At the r²SCAN level, CaGe2MnNi (space group No. 119) shows a field gradient Vzz (Ca) of -0.50 ×10²¹ V/m², a field gradient's asymmetry (Ca) of 0.28, a quadrupole coupling size (Ca) of 0.488 MHz, a highest NQR line (Ca) of 0.104 MHz, a field gradient Vzz (Mn) of -0.87 ×10²¹ V/m² and a field gradient's asymmetry (Mn) of 0.69. At the r²SCAN level, K2O6TeZn2 (space group No. 12) shows a field gradient Vzz (K) of -5.11 ×10²¹ V/m², a field gradient's asymmetry (K) of 0.34, a quadrupole coupling size (K) of 7.45 MHz, a highest NQR line (K) of 3.80 MHz, a field gradient Vzz (Zn) of 3.70 ×10²¹ V/m² and a field gradient's asymmetry (Zn) of 0.37. At the r²SCAN level, LaAg2Au2 (space group I4/mmm) shows a field gradient Vzz (La) of 5.05 ×10²¹ V/m², a field gradient's asymmetry (La) of 0.00, a quadrupole coupling size (La) of 25.1 MHz, a highest NQR line (La) of 5.39 MHz, a field gradient Vzz (Ag) of -0.78 ×10²¹ V/m² and a field gradient's asymmetry (Ag) of 0.00. At the r²SCAN level, ScZr3O (space group Pm-3m) shows a field gradient Vzz (Sc) of 0.00 ×10²¹ V/m², a field gradient Vzz (Zr) of -1.63 ×10²¹ V/m², a field gradient's asymmetry (Zr) of 0.00, a quadrupole coupling size (Zr) of 6.92 MHz, a highest NQR line (Zr) of 2.08 MHz and a field gradient Vzz (O) of 0.00 ×10²¹ V/m². According to r²SCAN, Mg2Ga8Al (space group P4/mmm) has a field gradient Vzz (Mg) of 0.12 ×10²¹ V/m², a field gradient's asymmetry (Mg) of 0.00, a quadrupole coupling size (Mg) of 0.554 MHz, a highest NQR line (Mg) of 0.166 MHz, a field gradient Vzz (Al) of -0.10 ×10²¹ V/m² and a field gradient's asymmetry (Al) of 0.00. According to r²SCAN, BaF8K2Y (space group No. 119) has a field gradient Vzz (F) of 4.78 ×10²¹ V/m² and a field gradient's asymmetry (F) of 0.69. According to r²SCAN, Al2InTi9 (space group No. 123) has a field gradient Vzz (In) of 1.16 ×10²¹ V/m², a field gradient's asymmetry (In) of 0.00, a quadrupole coupling size (In) of 21.7 MHz, a highest NQR line (In) of 3.61 MHz, a field gradient Vzz (Al) of -0.31 ×10²¹ V/m² and a field gradient's asymmetry (Al) of 0.00. According to r2SCAN+rVV10, BiCsN (space group No. 12) has a field gradient Vzz (Cs) of 6.56 ×10²¹ V/m², a field gradient's asymmetry (Cs) of 0.47, a quadrupole coupling size (Cs) of 0.544 MHz, a highest NQR line (Cs) of 0.114 MHz, a field gradient Vzz (Bi) of -85.5 ×10²¹ V/m² and a field gradient's asymmetry (Bi) of 0.00.